Simulation summary

- orthorhombic lithium manganese orthosilicate [Pmn2<sub>1</sub>]: r2SCAN+U m<sub>h</sub>* along a 18 m_e, m<sub>h</sub>* (∥ c) 19 m_e, hole effective mass along b 29 m_e
- triclinic C<sub>26</sub>H<sub>38</sub>Cl<sub>2</sub>N<sub>2</sub>O<sub>4</sub>Ru<sub>2</sub> [P-1]: r2SCAN+rVV10 effective hole mass along a direction tilted 6° from the normal to the b–c plane 32 m_e
- triclinic C<sub>38</sub>H<sub>28</sub>N<sub>2</sub>O<sub>8</sub> [P-1]: r2SCAN+rVV10 hole mass 15° off the (010) normal 10 m_e, hole effective mass m<sub>h</sub>* at 14° from [100] 28 m_e
- MoP4O12 [P-1]: r2SCAN+U m<sub>h</sub>* along a 48 m_e
- orthorhombic Mn<sub>2</sub>(SO<sub>3</sub>)(OH)<sub>2</sub> [Pnma]: r2SCAN+U m<sub>h</sub>* (∥ c) 6.8 m_e, m<sub>h</sub>* along a 14 m_e, hole effective mass along b 39 m_e
- MgSb2O4 [P42/mbc]: r²SCAN m<sub>h</sub>* (ab plane) 2.4 m_e, m<sub>h</sub>* (∥ c) 1.9 m_e
- Cu2TeS3 [Cc]: r²SCAN hole effective mass along b 1.1 m_e, effective mass of holes at an angle of 18° to [10−1] 1.2 m_e, effective mass of holes at an angle of 10° to [101] 3.2 m_e
- Ba8SrCa3W4O24 [P-1]: r²SCAN hole effective mass m<sub>h</sub>* at 4° from [100] 3.9 m_e, hole mass 2° off the (010) normal 8.6 m_e, hole effective mass m<sub>h</sub>* at 9° from the (001) normal 11 m_e